DFT results

Rb$_2$(C$_6$HO$_4$Cl$_2$)$_2$(C$_6$H$_2$O$_4$Cl$_2$)·6H$_2$O (P$\bar{1}$, no. 2)
functional: r2SCAN+rVV10
H–O nearest-neighbor distance: 0.98 Å
C–O nearest-neighbor distance: 1.23 Å
d$_{NN}$(C–C): 1.37 Å
C–Cl nearest-neighbor distance: 1.71 Å
Rb–O nearest-neighbor distance: 2.90 Å

Ba3Sn9Bi2 (Immm)
functional: r²SCAN
real part of the dielectric function at 633 nm: -5.7
imaginary part of the dielectric constant at a wavelength of 633 nm: 29

cubic Laves phase GdAl$_2$
functional: r²SCAN
density of electronic states at ε$_F$: 0.34 per eV per atom

Cd$_3$Se$_2$S (Cc, no. 9), point defect Se$_{\mathrm{S}}$, at the allowed chemical potentials that minimize its formation energy
functional: r2SCAN+rVV10 with HSE06 band edges
formation energy with the Fermi level at midgap: -0.02 eV

Sc2RuNi (P4/mmm)
functional: PBEsol+DMFT
maximum long-time d-shell magnetic moment in the paramagnetic phase: 0.038 μ_B
largest instantaneous d-shell magnetic moment: 1.424 μ_B
quasiparticle mass enhancement factor m*/m$_b$: 1.091

LiMg15Al2Te18 (P-1), Na on Mg's site
functional: derived from HSE06, and from the study of a defect (r2SCAN, against HSE06's band edges)
energy distance of the dopant acceptor level from the valence or conduction band edge, whichever is closer: 1.44 eV

intermetallic Ta$_2$Co (I4/mcm, no. 140), ε$_{biax}$ = +2% in the (110) plane
functional: r2SCAN+SOC
computed energy band gap: 0.00 eV
observed: unstrained Ta2Co (C16, I4/mcm): band gap = 0 eV (a metal, no gap)

a-Si–O–Na (25.9 at.% Si, 59.2 at.% O and 14.9 at.% Na)
functional: r2SCAN+rVV10
remark: a learned potential made the glass; this method failed its lab check; its conductivities tend to be low
κ$_{AF}$ at 300 K: 0.812 W/(m·K)
thermal diffusivity at 300 K: 0.427 mm²/s

rubidium tantalum iodide RbTaI$_6$ (R$\bar{3}$m, no. 166)
functional: PET-MAD-S 1.6 (machine-learned potential)
remark: doubtful: it relaxed to a cell whose proportions differ from the given one's by over 8%; without LO-TO splitting
highest phonon wavenumber at q = 0 (without LO–TO splitting): 164 cm-1

lithium samarium sulfide Li$_3$SmS$_3$ (R$\bar{3}$, no. 148)
functional: r²SCAN
energy separation between the two highest valence bands: 0.01 eV

molybdenum telluride MoTe$_2$ (P$\bar{6}$m2, no. 187), point defect O$_{\mathrm{Te}}$, Wyckoff site 2g, x = 0, y = 0, z = 0.4, growth conditions minimizing the defect's E$_{form}$
functional: r2SCAN+rVV10 with HSE06 band edges
formation energy in the 0 charge state with the Fermi level at the valence band maximum: 1.05 eV
formation energy in the -1 charge state with the Fermi level at the valence band maximum: 2.40 eV

InGaZnO4 (P2/m), Zn on Ga's site next to a vacancy of In, an ordered alloy
functional: PBE0
remark: Zn_Ga–v_In can rearrange into a lower defect
association energy (positive means attraction) for Zn$_{\mathrm{Ga}}^{-1}$ + V$_{\mathrm{In}}^{-2}$ ⇌ (Zn$_{\mathrm{Ga}}$–V$_{\mathrm{In}}$)$^{-3}$: -0.46 eV

Pb(001) deposited on rhombohedral oxyfluoride-structured YOF(0001)
functional: r2SCAN+rVV10
remark: this method failed a lab check: a work of adhesion's change between two substrates
work of separation (WoS): 0.30 J/m2
work of adhesion W$_{ad}$ (at most 2γ_metal): 0.30 J/m2
wetting angle θ: 111 degrees

lanthanum chromium silicide LaCrSi (Pnma, no. 62)
functional: r²SCAN
size of the Cr NMR quadrupolar coupling C$_Q$: 3.26 MHz
highest NQR transition frequency for Cr: 1.80 MHz
electric field gradient V$_{zz}$ at Si: 1.52 ×10²¹ V/m²
η$_Q$(Si): 0.11

intermetallic Sr$_2$ZnGa$_4$Al$_3$ (P$\bar{4}$m2, no. 115), neutral point defect V$_{\mathrm{Sr}}$, 30 atoms per supercell
functional: r2SCAN+SOC
DOS near E$_F$ (about ±0.4 eV): 0.301 states/eV per atom

Ca4Fe9O17 (C2)
functional: HSE06
computed energy band gap: 0.44 eV